compound	space group	system	functional	remark	result	expt.
TiSn3O8	Immm	interstitial Ti	r2SCAN with HSE06 band edges	further charges may be stable	transition level above valence band (+4/+3) 2.31 eV; transition level below conduction band (+4/+3) 1.45 eV; transition level above valence band (+3/+2) 3.18 eV; transition level below conduction band (+3/+2) 0.58 eV	-
chalcopyrite CuAlS₂	-	-	GGA-PBEsol	-	onset of strong absorption (10 per μm) 2.964 eV; reflectance at 589 nm 24.87 %; refractive index at 589 nm 2.986; extinction coefficient at 589 nm 0.094; refractive index at 193 nm 3.068; extinction coefficient at 193 nm 1.737	refractive index 2.4 (chalcopyrite)
SrLa5Ag6	Cmmm	-	r²SCAN	-	elastic constant (C11) 78.5 GPa; elastic constant (C12) 34.7 GPa; elastic constant (C13) 40.5 GPa; elastic constant (C22) 77.5 GPa; elastic constant (C23) 40.0 GPa; elastic constant (C33) 69.5 GPa	-
LaB₂O₄Cl	P1̄	positive charge carriers (holes)	r2SCAN + SOC	-	Seebeck coefficient at 300 K (doping 1e+18 per cm³) 685 μV/K; Seebeck coefficient at 300 K (doping 1e+19 per cm³) 486 μV/K; Seebeck coefficient at 300 K (doping 1e+20 per cm³) 288 μV/K; Seebeck coefficient at 300 K (doping 1e+21 per cm³) 93 μV/K	-